Interstitial C (C<sub>i</sub>) in In<sub>2</sub>O<sub>3</sub> glass (average over sites) was studied in hybrid DFT (HSE06) (remark: this method missed its lab check; a learned potential made the glass; only 2 of 5 sites gave a value), where its vertical transition level (+2 → +3) relative to the valence band maximum equals -0.46 eV, its unrelaxed charge transition level, energy below E<sub>CBM</sub>, +2 → +3 in the +2 geometry equals 2.46 eV, its vertical transition level (-2 → -1) relative to the valence band maximum equals 1.98 eV and its unrelaxed charge transition level, energy below E<sub>CBM</sub>, -2 → -1 in the -2 geometry equals 0.17 eV.

Interstitial Cl (Cl<sub>i</sub>) in Zr<sub>2</sub>Al<sub>2</sub>O<sub>7</sub> glass (average over sites) was studied in hybrid DFT (HSE06) (remark: this method missed its lab check; a learned potential made the glass; only 2 of 6 sites gave a value), where its vertical transition level (+1 → 0) relative to the valence band maximum equals 4.74 eV and its unrelaxed charge transition level, energy below E<sub>CBM</sub>, +1 → 0 in the +1 geometry equals 0.28 eV.

Interstitial Ru (Ru<sub>i</sub>) in HfSiO<sub>4</sub> glass (average over sites) was studied in hybrid DFT (HSE06) (remark: this method missed its lab check; a learned potential made the glass), where its vertical transition level (+3 → +2) relative to the valence band maximum equals 2.71 eV, its unrelaxed charge transition level, energy below E<sub>CBM</sub>, +3 → +2 in the +3 geometry equals 3.23 eV, its vertical transition level (+2 → +1) relative to the valence band maximum equals 4.12 eV, its unrelaxed charge transition level, energy below E<sub>CBM</sub>, +2 → +1 in the +2 geometry equals 1.83 eV, its vertical transition level (+1 → +2) relative to the valence band maximum equals 1.40 eV and its unrelaxed charge transition level, energy below E<sub>CBM</sub>, +1 → +2 in the +1 geometry equals 4.54 eV.

Interstitial B in amorphous HfAl2O5 (mean over sites) was studied in hybrid DFT (HSE06) (remark: this method missed its lab check; a learned potential made the glass), where its vertical transition level (+2 → +3) relative to the valence band maximum equals 1.64 eV, its unrelaxed charge transition level, energy below E<sub>CBM</sub>, +2 → +3 in the +2 geometry equals 4.04 eV, its vertical transition level (+2 → +1) relative to the valence band maximum equals 5.37 eV, its unrelaxed charge transition level, energy below E<sub>CBM</sub>, +2 → +1 in the +2 geometry equals 0.30 eV, its vertical transition level (+1 → +2) relative to the valence band maximum equals 0.88 eV and its unrelaxed charge transition level, energy below E<sub>CBM</sub>, +1 → +2 in the +1 geometry equals 4.85 eV.

H on O's site in amorphous Al2SiO5 (mean over sites) was studied in hybrid DFT (HSE06) (remark: this method missed its lab check; a learned potential made the glass; HSE06 spreads holes too much in silica; only 2 of 6 sites gave a value), where its vertical transition level (-1 → 0) relative to the valence band maximum equals 1.22 eV and its unrelaxed charge transition level, energy below E<sub>CBM</sub>, -1 → 0 in the -1 geometry equals 4.52 eV.

Within hybrid DFT (HSE06), C incorporated on the O site (CO) in La<sub>2</sub>O<sub>3</sub> glass (average over sites) (remark: this method missed its lab check; a learned potential made the glass) is found to have a vertical transition level (+2 → +1) relative to the valence band maximum of 4.13 eV, an unrelaxed charge transition level, energy below E<sub>CBM</sub>, +2 → +1 in the +2 geometry of 0.64 eV, a vertical transition level (+1 → +2) relative to the valence band maximum of 1.98 eV, an unrelaxed charge transition level, energy below E<sub>CBM</sub>, +1 → +2 in the +1 geometry of 2.79 eV, a vertical transition level (+1 → 0) relative to the valence band maximum of 4.52 eV and an unrelaxed charge transition level, energy below E<sub>CBM</sub>, +1 → 0 in the +1 geometry of 0.26 eV.

Within hybrid DFT (HSE06), Ge incorporated on the Si site (GeSi) in ZrSiO<sub>4</sub> glass (average over sites) (remark: this method missed its lab check; a learned potential made the glass; often inside a band) is found to have a vertical transition level (-1 → -2) relative to the valence band maximum of 5.40 eV and an unrelaxed charge transition level, energy below E<sub>CBM</sub>, -1 → -2 in the -1 geometry of 0.16 eV.

Within hybrid DFT (HSE06), interstitial Li (Li<sub>i</sub>) in La<sub>2</sub>Si<sub>2</sub>O<sub>7</sub> glass (average over sites) (remark: this method missed its lab check; a learned potential made the glass; only 1 of 6 sites gave a value) is found to have a vertical transition level (0 → +1) relative to the valence band maximum of 4.38 eV and an unrelaxed charge transition level, energy below E<sub>CBM</sub>, 0 → +1 in the 0 geometry of 1.78 eV.

Within hybrid DFT (HSE06), S incorporated on the O site (SO) in Al<sub>2</sub>O<sub>3</sub> glass (average over sites) (remark: this method missed its lab check; a learned potential made the glass; often inside a band) is found to have a vertical transition level (+1 → +2) relative to the valence band maximum of -0.66 eV, an unrelaxed charge transition level, energy below E<sub>CBM</sub>, +1 → +2 in the +1 geometry of 6.07 eV, a vertical transition level (0 → +1) relative to the valence band maximum of -0.04 eV and an unrelaxed charge transition level, energy below E<sub>CBM</sub>, 0 → +1 in the 0 geometry of 5.50 eV.

Interstitial H (H<sub>i</sub>) in InGaZnO<sub>4</sub> glass (average over sites) was studied in hybrid DFT (HSE06) (remark: this method missed its lab check; a learned potential made the glass; only 1 of 12 sites gave a value), where its vertical transition level (0 → +1) relative to the valence band maximum equals 2.11 eV and its unrelaxed charge transition level, energy below E<sub>CBM</sub>, 0 → +1 in the 0 geometry equals 0.67 eV.

Within hybrid DFT (HSE06), Ti on Al's site in amorphous LaAlO3 (mean over sites) (remark: this method missed its lab check; a learned potential made the glass; only 1 of 6 sites gave a value) is found to have a vertical transition level (0 → -1) relative to the valence band maximum of 5.63 eV and an unrelaxed charge transition level, energy below E<sub>CBM</sub>, 0 → -1 in the 0 geometry of -0.31 eV.

Within hybrid DFT (HSE06), Pt incorporated on the Si site (PtSi) in SiN<sub>1.333</sub> glass (average over sites) (remark: this method missed its lab check in oxides; a learned potential made the glass; only 3 of 6 sites gave a value) is found to have a vertical transition level (+1 → 0) relative to the valence band maximum of 1.39 eV, an unrelaxed charge transition level, energy below E<sub>CBM</sub>, +1 → 0 in the +1 geometry of 2.77 eV, a vertical transition level (-1 → 0) relative to the valence band maximum of 0.63 eV and an unrelaxed charge transition level, energy below E<sub>CBM</sub>, -1 → 0 in the -1 geometry of 3.53 eV.